Calculated properties

wurtzite zinc(II) oxide / r2SCAN meta-GGA / r²SCAN adhesion energy per unit area on platinum (111) 1.24 J m⁻² / interfacial energy with Pt(111) (r2SCAN) 1.57 J m⁻² / wetting ratio W$_{ad}$/2γ with Pt(111) (r²SCAN) 0.36